DFT results

* NaInS2 (space group No. 122): r2SCAN unit cell volume (16 atoms) 422.5 Å³
* NaScAs2O7 (space group No. 5): r2SCAN unit cell volume 289.0 Å³, number of formula units Z 2